According to HSE06 hybrid DFT, Ca on Ga's site in amorphous Ga2O3 (remark: this method missed its lab check; a learned potential made the glass) has a spread (1σ) across sites of the vertical defect level above E_v for charge 0 to -1 of 0.39 eV.

At the r2SCAN meta-GGA level, bandylite (Cu[B(OH)4]Cl) shows a stiffness matrix element C11 of 161 GPa, a stiffness matrix element C12 of 29.4 GPa, a stiffness matrix element C13 of 23.5 GPa, a stiffness matrix element C33 of 36.9 GPa, a stiffness matrix element C44 of 9.2 GPa and a stiffness matrix element C66 of 40.8 GPa.

At the r2SCAN+rVV10 level, monoclinic Sn6TeSe5 (space group C2/m) shows a CIE L* of 85, a CIE a* of -4, a b* coordinate in CIELAB colour space of 0.00 and a C* value in CIELAB color space of 4.

At the r2SCAN meta-GGA level, monoclinic KMgCuS2 (space group P2/c) (at 3 gigapascals) shows a lattice constant a of 7.243 Å, a b of 5.390 Å, a c-axis length of 5.951 Å, a mass per unit volume of 2.999 g/cm^3, a nearest-neighbor distance averaged over all atoms of 2.404 Å and a min. Mg–1NN distance of 2.441 Å.

At the r2SCAN meta-GGA level, monoclinic In2HfBr2I4 (space group C2/m) shows a theoretical lowest direct bandgap of 2.401 eV.

According to r2SCAN meta-GGA, CaAu2S2 (space group I41/amd) has a first-neighbor distance r(Au–S) of 2.32 Å and a first-neighbor distance r(Ca–S) of 2.87 Å.

According to r2SCAN+rVV10, orthorhombic AlInN2 (100) [wurtzite (11-20)] on cubic InP (110) has a work of separation per unit area of 1.39 J/m2, a minimum distance across the interface d_min of 1.77 Å and an interface dipole of -0.876 eV.

At the r2SCAN meta-GGA level, cubic MnFe15 (space group Pm-3m) shows an unscreened Drude plasma energy of 4.13 eV, a lowest plasmon energy ħω_pl of 8.98 eV, a quasi-static Q_LSPR (−ε_1/ε_2) at 633 nm of 0.31, a fraction of incident sunlight absorbed by an opaque specimen of 37 %, a luminous transmittance of a 10 nm thick film of 24 % and an average interband ε₂ between 800 and 2500 nm of 44.